Simulation summary

When Ba3SrSn2O6 (P-3m1, #164) is calculated with DFT (r2SCAN), the distance between the nearest tin and oxygen atoms is 2.03 Å, the distance between the nearest strontium and oxygen atoms is 2.41 Å and the distance between the nearest barium and oxygen atoms is 2.84 Å.
We ran r2SCAN+rVV10 on CsBaNbSe4 (P21/m, #11) and found that its distance between the nearest niobium and selenium atoms is 2.39 Å, its distance between the nearest barium and selenium atoms is 3.30 Å and its distance between the nearest cesium and selenium atoms is 3.64 Å.
When Na2Cd3Br8 (C2/m, #12) is calculated with r2SCAN+rVV10, the distance between the nearest cadmium and bromine atoms is 2.72 Å and the distance between the nearest sodium and bromine atoms is 2.83 Å.
We ran DFT (r2SCAN) on Sc2ZrGa2 (P4/mbm, #127) and found that its nearest-neighbour spacing d(Ga–Ga) is 2.65 Å, its distance between the nearest scandium and gallium atoms is 2.78 Å and its distance between the nearest zirconium and gallium atoms is 2.99 Å.
When TaCo3 (R-3m, #166) is calculated with DFT (r2SCAN), the nearest-neighbour spacing d(Co–Co) is 2.43 Å and the distance between the nearest tantalum and cobalt atoms is 2.55 Å.
We ran DFT (r2SCAN) on K4AcPu3O12 (I4/mmm, #139) and found that its distance between the nearest plutonium and oxygen atoms is 1.95 Å, its distance between the nearest actinium and oxygen atoms is 2.39 Å and its distance between the nearest potassium and oxygen atoms is 3.09 Å.
When Y3Ni2Ir7 (R-3m, #166) is calculated with DFT (r2SCAN), the distance between the nearest nickel and iridium atoms is 2.51 Å, the nearest-neighbour spacing d(Ir–Ir) is 2.61 Å, the distance between the nearest yttrium and nickel atoms is 3.03 Å and the distance between the nearest yttrium and iridium atoms is 3.04 Å.
We ran r2SCAN+U on CrPO4 (Imma) and found that its distance between the nearest phosphorus and oxygen atoms is 1.50 Å and its distance between the nearest chromium and oxygen atoms is 1.95 Å.